Simulation summary

DFT-r2SCAN run on RaSc2F8 in C2/m finished: V/N = 12.7 Å3/atom
DFT-r2SCAN run on Mo2IrPt5 in No. 38 finished: DOS near EF (about ±0.4 eV) = 0.845 states/eV per atom